TlCu2BiCl6 [R-3, rhombohedral] / r²SCAN / heat of formation -0.91 eV/atom
In2Cr3O12 [R-3, rhombohedral] / r²SCAN / bulk modulus 21 GPa
La2NiAg [P4/mmm, tetragonal] / r²SCAN / (ρλ)_max (worst transport axis) 11.0 ×10⁻¹⁶ Ω m²
palladium diphosphide [C2/c, monoclinic], S_P / r2SCAN with HSE06 band edges (remark: further charges may be stable) / trap level Et − Ev (+1/0) 0.99 eV / donor ionization energy (+1/0) 0.01 eV
discandium carbide [P-3m1, trigonal] / r²SCAN / lattice constant a 3.329 Å / unit-cell edge length c 5.664 Å / mass per unit volume 3.113 g/cc / mean nearest-neighbour (NN) spacing 2.284 Å / average bond length from Sc to its 3 closest atoms 2.284 Å
YSnSb2 [P4/mmm, tetragonal] / r2SCAN+rVV10 / N(E) within ~0.4 eV of EF 0.468 states/eV per atom
Ag2SnTe3 [Imm2, orthorhombic] / r2SCAN+rVV10 / (ρλ)_max (worst transport axis) 499 ×10⁻¹⁶ Ω m²
MgZnS2 [P-4m2, tetragonal], under biaxial strain of +0.75% in the (001) plane / DD-r2SCANH / calculated Eg (direct) 4.490 eV
ScCoAs [Pnma, orthorhombic] / r²SCAN / (ρλ)_max (worst transport axis) 133 ×10⁻¹⁶ Ω m² / transport spin polarisation 30 %
Ca(V0.75Al0.25)2O4 [P21/c, monoclinic], random solid solution / r2SCAN+U / average V–O nearest-neighbor distance 2.04 Å / average Al–O nearest-neighbor distance 1.95 Å
(011) MgTeO4 surface [P21/c, monoclinic] / r²SCAN / surface ionization potential (IP) 8.01 eV
Cu4Ti3O8 [R-3m] / HSE06 / heat of formation -2.02 eV/atom